Calculated properties

When CaMg5(CO3)(PO4)3(OH) [P-1] is calculated with r²SCAN+rVV10, the per-atom electron population of the occupied H(1s) states is 0.3, the hydrogen 1s band centre (filled states only, valence band top at zero) is -4.99 eV, the per-atom electron population of the occupied C(2p) states is 1.4, the carbon 2p band centre (filled states only, valence band top at zero) is -5.95 eV, the per-atom electron population of the occupied P(3p) states is 1.0 and the phosphorus 3p band centre (filled states only, valence band top at zero) is -5.13 eV.
When orthorhombic Ag$_2$K$_2$GeS$_4$ [Fddd] (T = 300 K) is calculated with r²SCAN, the intragrain lattice thermal conductivity along a for a grain size of 100 nm is 0.73 W m⁻¹ K⁻¹, the intragranular κ$_{lat}$ along the b axis (grain size 100 nm) is 0.38 W m⁻¹ K⁻¹ and the intragranular κ$_{lat}$ along the c axis (grain size 100 nm) is 0.49 W m⁻¹ K⁻¹.
We ran r²SCAN+SOC on holes in orthorhombic TiNaCsO$_3$ [Cmcm] and found that its absolute Seebeck coefficient S(T = 900 K) at doping level N = 1e+18 cm⁻³ is 832 μV K⁻¹, its absolute Seebeck coefficient S(T = 900 K) at doping level N = 1e+19 cm⁻³ is 634 μV K⁻¹, its absolute Seebeck coefficient S(T = 900 K) at doping level N = 1e+20 cm⁻³ is 436 μV K⁻¹ and its absolute Seebeck coefficient S(T = 900 K) at doping level N = 1e+21 cm⁻³ is 241 μV K⁻¹.
We ran r²SCAN on CuZn7 [P-6m2] and found that its elastic stiffness C11 is 165 GPa, its elastic stiffness C12 is 64.7 GPa, its elastic stiffness C13 is 74.4 GPa, its elastic stiffness C33 is 203 GPa and its elastic stiffness C44 is 75.0 GPa.